r2SCAN+rVV10 predicts that Sr3As2O (space group Pbam) has a nearest neighbours (Sr–O) of 2.41 Å and a nearest neighbours (As–As) of 2.48 Å. r2SCAN+rVV10 predicts that Ba5YS6 (space group C2/m) has a nearest neighbours (Y–S) of 2.85 Å and a nearest neighbours (Ba–S) of 3.11 Å. DFT (r2SCAN) predicts that Ag2MnCr2S6 (space group C2/m) has a nearest neighbours (Ag–S) of 2.36 Å, a nearest neighbours (Mn–S) of 2.36 Å and a nearest neighbours (Cr–S) of 2.38 Å. DFT (r2SCAN) predicts that Ca3Ag2In7 (space group R-3m) has a nearest neighbours (Ag–In) of 2.84 Å, a nearest neighbours (In–In) of 2.97 Å, a nearest neighbours (Ca–Ag) of 3.51 Å and a nearest neighbours (Ca–In) of 3.51 Å. DFT (r2SCAN) predicts that KNF6 (space group R-3m) has a nearest neighbours (N–F) of 1.56 Å and a nearest neighbours (K–F) of 2.90 Å. r2SCAN+rVV10 gives RbAg2PS4 (space group I-42m) a nearest neighbours (P–S) of 2.05 Å, a nearest neighbours (Ag–S) of 2.60 Å and a nearest neighbours (Rb–S) of 3.22 Å. r2SCAN+rVV10 predicts that FrLaS2 (space group R-3m) has a nearest neighbours (La–S) of 2.92 Å and a nearest neighbours (Fr–S) of 3.59 Å. DFT (r2SCAN) predicts that CoIrPt14 (space group Amm2) has a nearest neighbours (Co–Pt) of 2.71 Å, a nearest neighbours (Ir–Pt) of 2.73 Å and a nearest neighbours (Pt–Pt) of 2.74 Å.